Computed values

r2SCAN shifted to the HSE06 gap predicts that NiAlIO<sub>6</sub> (space group P4<sub>2</sub>nm) has a refractive index at 589 nm (across c) of 2.04 and a refractive index at 589 nm (along c) of 2.12.
r2SCAN gives yttrium substituting for indium (Y<sub>In</sub>) in AuIn<sub>2</sub> (space group Fm-3m) (1 in 16) a lattice constant a of 6.596 Å, a mean distance from the doped site to its 4 nearest neighbours of 2.880 Å and a change in volume per atom of 1.008 %.